Calculated properties

PW91 run on TlInSSe (No. 123) finished: unit cell volume (4 atoms) = 104.3 Å³
r²SCAN run on La2YSc (C2/m) finished: unit cell volume = 258.7 Å³, number of formula units Z = 2
HSE06 run on Pb2HgSe2Cl2 (No. 12) (remark: doubtful: it relaxed to a cell whose proportions differ from the given one's by over 8%) finished: unit cell volume = 490.5 Å³, number of atoms in the cell = 14, volume per atom = 35.04 Å³
HISS run on MgScSe2 (No. 166) finished: unit cell volume (hexagonal axes) = 242.8 Å³, number of atoms in the cell = 12